First-principles data

formula, space group, case, theory, remark, result
ZrTe2S6, No. 12, (001) plane strained biaxially by -3%, PET-OMat-S+D3(BJ) (machine-learned potential), -, min. optical phonon freq. at Γ (imag. as negative) 54.19 cm-1
Co2AlSi2, P-3m1, -, r2SCAN, -, min. optical phonon freq. at Γ (imag. as negative) 222.5 cm-1
Cd3ZnSTe3, No. 160, -, PBEsol, -, min. optical phonon freq. at Γ (imag. as negative) 24.41 cm-1
tetragonal perovskite SRO, No. 140, "+1% (110) biaxial strain, out-of-plane dimension fixed", r2SCAN, -, min. optical phonon freq. at Γ (imag. as negative) -80.78 cm-1
HfSn2O6, No. 162, under uniaxial strain of +2.4% in the [0001] direction, N12, -, min. optical phonon freq. at Γ (imag. as negative) 105.5 cm-1; direction-averaged optical dielectric constant 4.364; n∞ (orientational average) 2.089; ne − no -0.040
ZrGaCd2, I4/mmm, on the lattice of ZrGaTl2, PET-OMAD-S (machine-learned potential), -, min. optical phonon freq. at Γ (imag. as negative) 53.83 cm-1
AlBP2, No. 115, (001) plane strained biaxially by -1%, r2SCAN, -, min. optical phonon freq. at Γ (imag. as negative) 201.8 cm-1; average lattice thermal conductivity at room temperature 101.6 W/m-K; phonon thermal conductivity perpendicular to the c-axis at room temperature 107.6 W/m-K; lattice thermal conductivity in the c direction at room temperature 89.54 W/m-K; isotropic average of the lattice thermal conductivity tensor at room temperature in the absence of isotopic disorder 103.1 W/m-K
Fe2Sb2O7, C2/m, -, PBEsol, not the ground state, min. optical phonon freq. at Γ (imag. as negative) -65.15 cm-1
InBi (indium bismuthide), No. 129, (001) plane strained biaxially by +2.4%, r2SCAN, doubtful: it relaxed to a cell whose proportions differ from the given one's by over 8%, min. optical phonon freq. at Γ (imag. as negative) 38.43 cm-1
KLi2VO4, No. 121, -, AM05, -, min. optical phonon freq. at Γ (imag. as negative) 151.4 cm-1
AlSbO3, No. 160, -, r2SCAN, -, min. optical phonon freq. at Γ (imag. as negative) 210.1 cm-1
LuCoIrGe2, I-4m2, +1.5% biaxial strain in the (001) plane, r2SCAN, -, min. optical phonon freq. at Γ (imag. as negative) 86.41 cm-1